First-principles data

r²SCAN+SOC predicts that neutral V_Ag in BaMgAg intermetallic (No. 139) (30-atom simulation cell, with respect to the elemental phases) (remark: doubtful: it includes the strain energy of another functional's geometry) has a formation energy of 0.90 eV.